DFT results

compound; symmetry; system; functional; calculated band gap [eV]; observed
rhombohedral Br1 Cs1 F6; R-3m, #166; -; HSE06; 5.3; -
orthorhombic B3 O6 Y1; Ibam, #72; -; HSE06; 6.9; -
ZnSc4Hf(AsO4)6; Cm; -; r2SCAN; 3.1; -
triclinic Fe6 O35 V12; P1, #1; -; r2SCAN+U; 0.7; -
orthorhombic C4 Ge2 Si1 Sn1; Ama2, #40; -; TM; 1.2; -
α-quartz-type GaAsO4; P3121; -; r2SCAN+rVV10; 4.1; -
TlPdScCl6; P312; -; HSE06; 2.4; -
tetragonal Co2 Hf1 Si2; I4/mmm, #139; sheared by +3.6% between the [100] and [001] axes; r2SCAN; 0.0; -
rhombohedral Al1 In1 N2; R3m, #160; under biaxial strain of +3% in the (10-10) plane, other dimensions fixed; LDA; 0.5; Al0.5In0.5N (alloy, wurtzite, P63mc): optical gap 2.56 eV (film, sputtered on sapphire, degenerate n-type 10^20-10^21 cm-3, Burstein-Moss shifted)
orthorhombic Cl1 I1 Sn1; Pnma, #62; uniaxial [010] strain of -1%; HSE06@PBE; 3.1; -
trigonal Ba1 Cu2 Ge1 S2 Se2; P3_121, #152; -; an optimally tuned hybrid with spin-orbit coupling; 2.5; -
K2Si4O9; P63/m; -; BEEF-vdW; 4.9; -
monoclinic Ba2 La1 Rb1 Te4; P2/m, #10; -; HSE06; 1.6; -
Ba2CrN3; P-1; -; r2SCAN; 0.8; -
orthorhombic Si7 Y3; Cmmm, #65; -; PBEsol; 0.0; -
rhombohedral Zr2(OH)2C; R-3m, #166; -; r2SCAN+D4; 0.0; -
monoclinic As1 Ca1 Cr1 O5; C2/c, #15; -; HSE06; 3.4; -
SrSnO3; R-3c; -; LDA; 2.1; SrSnO3 (orthorhombic perovskite, Pnma): band gap 4.27 eV (indirect)
tetragonal Cu2 Mg1 Se4 Sn1; I-4, #82; -; HSE06; 1.0; -
monoclinic Al1 Mg1 Na3 O6 Sn1; C2, #5; -; HSE06; 5.3; -
rhombohedral F6 Li1 Mn2 Na1; R3, #146; -; HSE06; 5.3; -
orthorhombic Mo3 Nb2 Ta1; Cmm2, #35; -; r2SCAN+SOC; 0.0; -
cubic Ag1 Co7; Fm-3m, #225; -; r2SCAN; 0.0; -
β-Ge3N4; P63/m; -; HSE06 with spin-orbit coupling; 3.8; -